Calculated properties

| Compound | Symmetry | Case | Theory | Remark | Result | experiment |
|---|---|---|---|---|---|---|
| Ga2SSe | - | sheet | r2SCAN meta-GGA | doubtful | E<sub>vac</sub> − E<sub>VBM</sub> 6.35 eV | - |
| CaAs<sub>2</sub> | I4/mmm | - | r²SCAN+rVV10 | - | enthalpy of formation -0.76 eV per atom | - |
| HfTiGe | R3m | - | PET-OMat-S (machine-learned potential) | - | average volume per atom 20.0 Å3/atom | - |
| Sb2O3 | Pnn2 | - | DFT (PBE) | - | D<sub>calc</sub> 5.40 g/cm3; energy above the convex hull of competing phases 116 meV/atom; E<sub>coh</sub> per atom 4.12 eV per atom | Sb2O3 (orthorhombic (valentinite), Pccn): density 5.67 g/cm³ (298 K); Sb2O3 (phase not stated): cohesive energy 4.0547 eV per atom (0 K) |